With LDA, we obtain for TaPt7 [Fm-3m] (at the lattice parameters of TaIr7) a N(E) within ~0.2 eV of EF of 0.885 states/eV per atom.